1. TiN (P-6m2, #187): OFR2 total magnetic moment per atom 0.33 Bohr magnetons per atom